1. MnGe4SSe4 [R3m]: PBEsol (remark: not the ground state) wavenumber of the lowest-lying optical phonon at the Brillouin zone centre (negative if imaginary) 36.97 cm⁻¹
2. ZrTa2C3 [I4/mmm], -2.4% [100] uniaxial strain: optB88-vdW DOS near E_F (about ±0.2 eV) 0.302 states/eV per atom
3. defect chalcopyrite ZnGa2Se4 [I-4], Se on Zn's site: HSE06 (-2/-1) level relative to the valence band maximum 1.91 eV, (-2/-1) level's depth below the conduction band minimum 0.61 eV
4. Sr8PtSi2O14 [C2]: r2SCAN effective mass of holes in the b direction 1.8 m_0
5. Ba8Bi4O17 [P1], electrons: r2SCAN with spin–orbit coupling (remark: The undoped crystal's own electrons and holes change the coefficient by 10 μV/K or more up to 10¹⁸ per cm³ at 900 K, and the second set's often at heavier doping and lower temperature too. Those values hang on the gap, and on giving electrons and holes the same relaxation time. r2SCAN usually makes a gap too narrow. HSE06 gives these bands a gap of 1.60 eV) Seebeck coefficient at 900 K and a carrier concentration of 1e+18 cm⁻³ -608 μV K⁻¹, Seebeck coefficient at 900 K and a carrier concentration of 1e+19 cm⁻³ -424 μV K⁻¹, Seebeck coefficient at 900 K and a carrier concentration of 1e+20 cm⁻³ -229 μV K⁻¹, Seebeck coefficient at 900 K and a carrier concentration of 1e+21 cm⁻³ -42 μV K⁻¹
6. V4Ni [C2/m], (001) plane strained biaxially by +1.5%: MEAM (force field) E_strained − E_unstrained 5.470 meV/atom, ⟨σ_∥⟩ (tension positive) 4.445 GPa
7. Hg2Cd5S7 [I-4m2]: Stillinger-Weber (force field) wavenumber of the lowest-lying optical phonon at the Brillouin zone centre (negative if imaginary) 42.08 cm⁻¹
8. Li2PbTa2O7 [I4/mmm]: r2SCAN single-crystal elastic constant C11 359 GPa, single-crystal elastic constant C12 105 GPa, single-crystal elastic constant C13 70.0 GPa, single-crystal elastic constant C33 99.9 GPa, single-crystal elastic constant C44 84.2 GPa, single-crystal elastic constant C66 87.2 GPa